First-principles data

Compound; Symmetry; System; Theory; Remark; Result
K2NiF4-type Ca2GeO4; I4/mmm; N on O's site, site 4c at 0 0.5 0, in the growth that favours it most; r2SCAN with HSE06 band edges; further charges may be stable; "formation energy in the +3 charge state with the Fermi level at the valence band maximum -0.39 eV; formation energy in the +2 charge state with the Fermi level at the valence band maximum 0.14 eV; formation energy in the +1 charge state with the Fermi level at the valence band maximum 1.54 eV; formation energy in the 0 charge state with the Fermi level at the valence band maximum 2.84 eV; formation energy in the -1 charge state with the Fermi level at the valence band maximum 4.86 eV"
B4Ru5Sr2; Fmmm; -; r2SCAN; -; resistivity–mean free path product along the worst axis 58.6 ×10⁻¹⁶ Ω m²